HSE06 hybrid DFT predicts that zirconium tetrafluoride [Ccce] has a computed energy band gap of 7.87 eV.
r²SCAN+U+rVV10 predicts that CrNbO5 [P21/c] has an E_form of -2.30 eV/atom.
DFT-LDA predicts that a (010) slab of IrSb2 [P21/c] (6.6 Å thick film) has a CBM depth below vacuum of 4.57 eV.
r2SCAN meta-GGA gives TiCrAlC [P-3m1] a shortest Cr–C distance of 2.01 angstrom, a shortest Ti–C distance of 2.07 angstrom and a shortest Cr–Al distance of 2.68 angstrom.
r²SCAN+U gives sodium iron double molybdate [C2/c] a Na-projected mean phonon frequency of 156 cm⁻¹, a Fe-projected mean phonon frequency of 241 cm⁻¹, a Mo-projected mean phonon frequency of 294 cm⁻¹ and an O-projected mean phonon frequency of 434 cm⁻¹.
r²SCAN+rVV10 predicts that TaS5 [P21/m] has a computed energy band gap of an isolated layer of 0.00 eV.
rVV10 gives palladium diselenide [P21/c] (biaxial ε∥ = -1%, (001) plane) a lowest zone-center optical phonon frequency (negative if imaginary) of 65.75 cm⁻¹.
HSE06 hybrid DFT gives MgPbTeSe [P-1] a cell volume per atom of 27.4 Å³ per atom.
r²SCAN+rVV10 gives TiN(001) on CaF2(110) (fluorite structure) an interfacial distance of 2.12 angstrom.
r2SCAN meta-GGA gives Y6AgGa2 [Immm] a lightness in the CIE L*a*b* color space of 77, an a* value of -1, a CIELAB b* (+ yellow, − blue) of 4 and a metric chroma C*ab of 4.
r²SCAN shifted to the HSE06 gap predicts that RaAm(CO3)2F [R-3m] has a static refractive index n(0) of 1.74, an ε∞ of 3.01, a refractive index at 589 nm of 1.76, a Δn (long-wavelength limit) of 0.180, a birefringence at a wavelength of 589 nm of 0.217 and an Abbe's number of 26.
r2SCAN meta-GGA gives maldonite (Au2Bi) a maximum phonon energy of 22 meV.
HISS+SOC gives the (010) surface of CsGaCl3 [P-1] (6.6 Å film) a VBM depth below vacuum of 6.89 eV.
r²SCAN+U predicts that a (010) slab of Y2AlCrO6 [P21/c] (terminated by 2 O, with Y beneath) has a surface energy of 1.72 J/m².
HSE06+SOC gives conduction-band electrons in Ga2TiO5 [C2/c] a Seebeck coefficient at 900 K and a carrier concentration of 1e+18 cm⁻³ of -722 uV/K, a Seebeck coefficient at 900 K and a carrier concentration of 1e+19 cm⁻³ of -524 uV/K, a Seebeck coefficient at 900 K and a carrier concentration of 1e+20 cm⁻³ of -326 uV/K and a Seebeck coefficient at 900 K and a carrier concentration of 1e+21 cm⁻³ of -131 uV/K.
r2SCAN meta-GGA gives YMgSi2 [I41/amd] an Y 4d projected DOS at the Fermi level (states/eV per Y atom) of 0.40 and a Si 3p projected DOS at the Fermi level (states/eV per Si atom) of 0.19.